Crystal; Symmetry; Functional; Total magnetic moment μ_tot excluding 4f electrons [μB per formula unit]
IrNd2NaO6; P21/c, monoclinic; r2SCAN; 0.00